Simulation summary

Task: estimate the r2SCAN+U result for CoGaTeO6 [C2/c].
Answer: effective mass of electrons 8.00 m₀

Task: estimate the r²SCAN result for rhombohedral AlBa2PtZn6 [#166].
Answer: partial DOS of Ba 5d states at EF per eV and Ba atom 0.79, partial DOS of Pt 5d states at EF per eV and Pt atom 0.21, partial DOS of Zn 3d states at EF per eV and Zn atom 0.008 and partial DOS of Al 3p states at EF per eV and Al atom 0.41